Calculated properties

Ba2CdIn2O6 (C2/m)
functional: PBEsol+D3(BJ)
cell volume V: 368.0 Å³
number of formula units Z: 2
volume per atom: 16.73 Å³

tetragonal thallium monosulfide (I4/mcm)
functional: r2SCAN meta-GGA
unit cell volume: 428.0 Å³
number of atoms in the cell: 16
volume per atom: 26.75 Å³

PbSiCSn (Pmn21)
functional: MACE-MPA-0 (machine-learned potential)
unit-cell volume: 170.2 Å³
number of formula units Z: 2

Ca2PtZn (Amm2)
functional: r2SCAN meta-GGA
unit cell volume: 194.9 Å³
number of atoms in the cell: 8

magnesium oxide
functional: DFT (PBEsol)
unit cell volume (8 atoms): 74.60 Å³
volume per atom: 9.325 Å³

germanium triphosphide (R-3m)
functional: PBE+rVV10L
unit cell volume (hexagonal axes): 429.3 Å³
number of formula units Z: 6
volume per atom: 17.89 Å³

ReNiSn (F-43m)
functional: MS-PBEl
cell volume V (12 atoms): 201.0 Å³
volume per atom: 16.75 Å³

MgLa2 (P4/mmm)
functional: r2SCAN meta-GGA
cell volume V: 201.6 Å³
number of atoms in the cell: 6

K2SrSmH6 (P4/nmm)
functional: DFT (PBE)
cell volume V (20 atoms): 347.2 Å³

Zr4IrPtNi2Ge8 (Cm)
functional: DFT (PBEsol)
unit cell volume: 541.9 Å³
number of atoms in the cell: 32

RbH2TeCl8 (P-1)
functional: r²SCAN+rVV10
unit cell volume: 327.0 Å³
number of atoms in the cell: 12

Ba2PtO4 (Pbam)
functional: r2SCAN meta-GGA
volume of the conventional unit cell (Z = 2): 226.2 Å³
volume per atom: 16.16 Å³

TlPbTeI (R3m)
functional: vdW-DF-cx
cell volume V (hexagonal axes): 447.7 Å³
number of atoms in the cell: 12

Al4NPAs2 (P-4m2)
functional: GFN1-xTB (tight binding)
cell volume: 149.6 Å³
number of formula units Z: 1

Fr2SiO3 (C2/m)
functional: DFT (PBEsol)
volume of the conventional unit cell (24 atoms): 525.6 Å³

MnFePt2 (Pmmm)
functional: DFT (PBE)
remark: not the ground state
volume of the unit cell (Z = 1): 57.88 Å³
volume per atom: 14.47 Å³

BaIn2P2 (R-3m)
functional: r2SCAN meta-GGA
unit-cell volume (hexagonal axes): 421.8 Å³
number of atoms in the cell: 15
volume per atom: 28.12 Å³

hR3-calcium disilicide
functional: revPBE
cell volume V (hexagonal axes): 206.5 Å³
number of formula units Z: 3

Nb5Hf (C2/m)
functional: HSE06 hybrid DFT
unit cell volume (Z = 2): 223.2 Å³

Ga3AlN2P2 (P3m1)
functional: DFT (PBEsol)
conventional cell volume: 122.2 Å³
number of formula units Z: 1
volume per atom: 15.27 Å³

AlB2-type VB2 (P6/mmm)
functional: OFR2
conventional cell volume: 23.29 Å³
number of formula units Z: 1
volume per atom: 7.762 Å³

Au2Ga2SSe3 (C2)
functional: PET-OMat-S (machine-learned potential)
cell volume: 399.3 Å³
number of formula units Z: 2
volume per atom: 24.96 Å³

Ni4AuCuSn2 (R-3m)
functional: DFT-LDA
unit cell volume (hexagonal axes): 316.2 Å³
number of atoms in the cell: 24

HfTe2S (P21/m)
functional: r²SCAN+D3(BJ)-ATM
cell volume V (Z = 2): 205.0 Å³

HfZrSi2Se2 (P4mm)
functional: PET-OMAD-S (machine-learned potential)
remark: doubtful: it relaxed to a cell whose proportions differ from the given one's by over 8%
unit cell volume: 106.7 Å³
number of formula units Z: 1

InGaAl2Sb4 (P-4m2)
functional: DFT-LDA
volume of the conventional unit cell: 235.9 Å³
number of formula units Z: 1
volume per atom: 29.48 Å³

Fe4Co4PtNi (Amm2)
functional: DFT (PBEsol)
unit cell volume (20 atoms): 224.8 Å³

YPt4GaAl2 (R-3m)
functional: r2SCAN meta-GGA
cell volume V (hexagonal axes, 24 atoms): 405.6 Å³

ErV (P-6m2)
functional: DFT (PBEsol)
cell volume V: 37.52 Å³
number of atoms in the cell: 2

HfTiSi2 (R-3m)
functional: DFT (PBEsol)
volume of the unit cell (hexagonal axes): 205.7 Å³
number of atoms in the cell: 12
volume per atom: 17.14 Å³

Ca2GeO4 (Fddd)
functional: DFT (PBEsol)
cell volume V: 772.9 Å³
number of atoms in the cell: 56

C5H2N3Cl (Cm)
functional: r²SCAN+D4
volume of the unit cell: 282.9 Å³
number of formula units Z: 2